{"formula": "Al2Se3", "sg": "Cc", "case": "interstitial Se", "xc": "r2SCAN+rVV10 with HSE06 band edges", "zero-phonon line (ZPL) for hole capture at q = -2 [eV]": 2.11, "reorganisation energy λ for hole capture by a centre of charge -2 [eV]": 0.70, "PL peak position for radiative hole capture by the -2 charge state [eV]": 1.41, "emission linewidth at 300 K for hole capture by the -2 charge state [eV]": 0.46}
{"formula": "46.7SnO2·17.3In2O3·16Ga2O3·20SiO2 glass", "xc": "r2SCAN+rVV10", "remark": "a learned potential made the glass; this method failed its lab check; its conductivities tend to be low", "vibrational thermal conductivity at 100 K in the Allen–Feldman model [W/(m K)]": 0.398, "vibrational thermal conductivity at 150 K in the Allen–Feldman model [W/(m K)]": 0.527, "vibrational thermal conductivity at 200 K in the Allen–Feldman model [W/(m K)]": 0.615, "vibrational thermal conductivity at 250 K in the Allen–Feldman model [W/(m K)]": 0.677, "vibrational thermal conductivity at 400 K in the Allen–Feldman model [W/(m K)]": 0.774, "vibrational thermal conductivity at 500 K in the Allen–Feldman model [W/(m K)]": 0.804}